Computed values

* RbCuSb2Se4·H2O in Pnma: r2SCAN meta-GGA magnitude of the Cu quadrupole coupling constant 13.1 MHz, position of the highest-frequency peak in the copper NQR spectrum 6.67 MHz, zz component of the O electric-field-gradient tensor in its principal axis system -15.5 ×10²¹ V/m², (V$_{xx}$ − V$_{yy}$)/V$_{zz}$ at the O site 0.72, magnitude of the O quadrupole coupling constant 9.57 MHz, position of the highest-frequency peak in the oxygen NQR spectrum 2.65 MHz
* BaPd$_{2}$Zn$_{2}$ in I4/mmm, #139: r2SCAN meta-GGA magnitude of the Pd quadrupole coupling constant 90.8 MHz, position of the highest-frequency peak in the palladium NQR spectrum 27.2 MHz, zz component of the Zn electric-field-gradient tensor in its principal axis system 2.95 ×10²¹ V/m², (V$_{xx}$ − V$_{yy}$)/V$_{zz}$ at the Zn site 0.00, magnitude of the Zn quadrupole coupling constant 8.69 MHz, position of the highest-frequency peak in the zinc NQR spectrum 2.61 MHz